First-principles data

Within r2SCAN, Rb6(AsF6)F6 (space group R-3, No. 148) is found to have a Curie transition temperature of 28 K, a T_ord (mean field) of 46 K, a paramagnetic Curie temperature θ_p of 46 K and a magnon bandwidth W of 239 meV.